Calculated properties

* rhombohedral Bi3MnFeSb3O14 (space group R-3m, no. 166): HSE06 (remark: not the ground state) largest atomic spin magnetic moment 4.565 μ_B
* monoclinic MnSb2S4 (space group C2/m, no. 12): HSE06 calculated Eg 1.82 eV; vs experiment: MnSb2S4 (phase not stated): band gap 1.0 eV (600 to 750 K, thermal gap, electrical conductivity)
* monoclinic Zr2Cr4Zn3C3 (space group C2/c, no. 15): r²SCAN ρλ along the worst axis 48.4 ×10⁻¹⁶ Ω m²
* monoclinic cupric fluoride: r²SCAN magnetic moment 0.00 Bohr magnetons per atom
* TiWC2 (space group P63/mmc): r²SCAN mass per unit volume 10.39 g cm⁻³, energy relative to the most stable decomposition products 38 meV per atom, cohesive energy of the solid 7.54 eV atom⁻¹, DOS at EF 0.12 per eV per atom
* tetragonal SrTaRuAs2 (space group I-4m2, no. 119): r²SCAN L* (CIELAB colour) 68, a* value 1, color parameter b* -4, colour coordinate C* (CIELAB) 5
* tetragonal Sc3As2Te (space group I4/mmm, no. 139): PBEsol+SOC a-axis plasma energy 4.0 eV, ωp (E ∥ c) 3.8 eV
* Ag2ZrIn (space group P4mm): r²SCAN shortest Ag–Ag bond length 2.87 Å, minimum Ag–In interatomic distance 2.95 Å, minimum Ag–Zr interatomic distance 3.00 Å
* monoclinic BaAuO2 (space group C2/m, no. 12): PET-OMAD-S (machine-learned potential) lowest ω_opt(Γ) (< 0 if imaginary) 35.45 1/cm, average lattice thermal conductivity at 300 K 1.732 W/m·K, lattice thermal conductivity (κxx + κyy + κzz)/3 at 300 K with one isotope per element 1.737 W/m·K
* orthorhombic YAl (space group Cmcm, no. 63): r²SCAN cell volume per atom 23.5 Å³/atom
* rhombohedral Pb2AsAt (space group R-3m, no. 166): HSE06 calculated band gap with SOC 0.00 eV
* tetragonal ZnSc5Se4 (space group I4/m, no. 87): r²SCAN imaginary part of the interband dielectric function at 3 eV 6.0, imaginary part of the interband dielectric function at 5 eV 7.0
* triclinic LiTlCuBr4 (space group P-1, no. 2): r2SCAN+U+rVV10 calculated Eg 0.76 eV
* SrScAgSe3 (space group Cmcm): PBEsol lowest ω_opt(Γ) (< 0 if imaginary) 43.68 1/cm
* monoclinic PaOI (space group C2/m, no. 12): HSE06 calculated Eg 0.69 eV
* tetragonal BaAg2Hg2O4 (space group P4/nbm, no. 125), at 300 K: r²SCAN third-order force as a percentage of the second-order force for classical thermal displacements 22, Γ_4ph as a percentage of Γ_total for heat-carrying phonons 15, Wigner coherence term as a percentage of total κL 15
* SrHfO3/KTaO3 interface grown on Sr0.5Pb0.5Hf0.5Sn0.5O3(001): a dielectric-dependent hybrid+SOC VBO (first layer relative to the second layer) -0.478 eV, calculated band gap Eg of the first layer 6.43 eV, calculated band gap Eg of the second layer 3.59 eV
* monoclinic CuTaO3 (space group C2/m, no. 12): HSE06 formation enthalpy -2.20 eV atom⁻¹
* tetragonal Ti4NbNi4P4 (space group I4/m, no. 87): r²SCAN minimum Ni–P interatomic distance 2.20 Å, minimum Ti–P interatomic distance 2.55 Å, minimum Nb–P interatomic distance 2.57 Å
* KNa2AuO2 (space group Pnnm): r²SCAN distance to the convex hull 0.0 meV per atom, cohesive energy of the solid 3.23 eV atom⁻¹, mass per unit volume 4.86 g cm⁻³, SOC-corrected formation energy -1.211 eV atom⁻¹
* K5AgO2S (space group P4/mmm), F on O's site: r2SCAN+rVV10 with HSE06 band edges (+/0) defect level above the top of the valence band 2.06 eV, (+/0) defect level below the bottom of the conduction band 0.88 eV, (0/-) defect level above the top of the valence band 2.55 eV, (0/-) defect level below the bottom of the conduction band 0.38 eV
* monoclinic Ta2V3P2 (space group C2/m, no. 12): r²SCAN (remark: metallic, and in good metals electrons carry most of the heat) bulk-to-shear modulus ratio 2.31, longitudinal sound velocity 6.05 km s⁻¹, transverse sound velocity 3.17 km s⁻¹, mean acoustic wave velocity 3.55 km s⁻¹, θD 438 K, glass limit of κ_lat 1.2 W/m·K
* rhombohedral Cs6SrBr8 (space group R-3, no. 148): r2SCAN+rVV10 K0 15 GPa
* Ca2Au2Sn (space group P4/mbm): r²SCAN width of the hyperbolic region 0.00 eV, mean ε2 over 800–2500 nm (interband only, no Drude term) 35